Calculated properties

Y<sub>3</sub>Mg<sub>3</sub>IrPdCu (space group P-6) by r²SCAN => nearest neighbours (Mg–Cu) 2.69 Å, nearest neighbours (Mg–Ir) 2.87 Å, nearest neighbours (Mg–Pd) 2.87 Å, nearest neighbours (Y–Ir) 2.92 Å
BiSF (space group Pnma) by r2SCAN+rVV10 => nearest neighbours (Bi–F) 2.41 Å, nearest neighbours (Bi–S) 2.66 Å